Crystal & Space group & Method & Isochoric heat capacity C$_V$ at T = 50 K [J/(mol K)] & Isochoric heat capacity C$_V$ at T = 100 K [J/(mol K)] & Isochoric heat capacity C$_V$ at T = 200 K [J/(mol K)] & Isochoric heat capacity C$_V$ at T = 298 K [J/(mol K)] & Isochoric heat capacity C$_V$ at T = 600 K [J/(mol K)] & Isochoric heat capacity C$_V$ at T = 1000 K [J/(mol K)] \\
\hline
BiGeSbO$_6$ & P-31c & r2SCAN & 29.7 & 67.5 & 130.5 & 167.4 & 207.0 & 217.8 \\
MoP$_2$ & Cmc2$_1$ & r2SCAN & 4.5 & 23.1 & 51.0 & 62.1 & 71.4 & 73.5 \\
GaCr(BO$_3$)$_2$ & R-3 & r2SCAN+U & 7 & 39 & 106 & 148 & 208 & 232 \\
In$_3$AsTe$_3$ & Cm & r2SCAN+rVV10 & 85.4 & 135.1 & 162.4 & 168.7 & 172.9 & 174.3 \\
SnV$_4$O$_{12}$ & C2 & r2SCAN & 61 & 139 & 243 & 303 & 379 & 406 \\
Sc$_2$VTe$_4$ & Cm & r2SCAN+rVV10 & 65.8 & 123.9 & 158.2 & 166.6 & 172.9 & 173.6 \\
HgC$_3$NH$_4$Cl$_2$ & P-1 & r2SCAN+rVV10 & 54 & 87 & 119 & 140 & 190 & 226 \\
LaBO3 & Pnma & r2SCAN & 14.5 & 40.5 & 68.0 & 83.5 & 107.0 & 117.0 \\
Ag$_2$CuSbSe$_4$ & I-42m & r2SCAN+rVV10 & 92.8 & 151.2 & 184.8 & 192.8 & 197.6 & 199.2 \\
SrTc$_2$O$_8$ & R-3 & r2SCAN & 62 & 114 & 173 & 204 & 246 & 263 \\
AlSe & P6$_3$mc & r2SCAN+rVV10 & 13.4 & 25.8 & 39.6 & 44.6 & 48.4 & 49.4 \\
AgCuPtO$_4$ & C2/m & r2SCAN & 26.6 & 58.8 & 107.8 & 135.8 & 163.1 & 170.1 \\